## amorphous Al38La31Hf24Zr7 oxide
r2SCAN+rVV10 results
remark: a learned potential made the glass
S_vib at T = 300 K: 2.35 k_B per atom
zero-point vibrational energy (ZPVE): 70.6 meV/atom

## B1 HoSe
DFT (r2SCAN) results
ΔE_hull: 7 meV/atom
D(EF): 0.46 per eV per atom
γ_bare: 2.20 mJ/(mol K²)
crystallographic density Dx: 8.74 g/cm^3

## MoNb3Ru2 (Cmmm, orthorhombic)
DFT (r2SCAN) results
ΔE_hull: 15 meV/atom
cohesive energy of the solid: 6.53 eV/atom
D(EF): 0.61 per eV per atom
γ_bare: 8.64 mJ/(mol K²)
crystallographic density Dx: 9.96 g/cm^3

## Y2Ni2Pt5Zn (P4/mbm)
DFT (r2SCAN) results
ΔE_hull: 37 meV/atom
cohesive energy of the solid: 5.57 eV/atom
D(EF): 0.56 per eV per atom
γ_bare: 13.1 mJ/(mol K²)
crystallographic density Dx: 13.63 g/cm^3
heat of formation with spin-orbit effects included: -0.810 eV/atom